DD-RSH-CAM predicts that a hydrogen interstitial defect in SrLa2O4 (strontium lanthanum oxide) (Fd-3m) has a transition level above valence band (+1/-1) of 4.84 eV and a transition level below conduction band (+1/-1) of 1.75 eV. HSE06 gives interstitial O in CaWO4 (I41/a) (remark: further charges may be stable) a transition level above valence band (+1/0) of 1.10 eV, a transition level below conduction band (+1/0) of 4.59 eV, a transition level above valence band (0/-2) of 3.08 eV and a transition level below conduction band (0/-2) of 2.61 eV.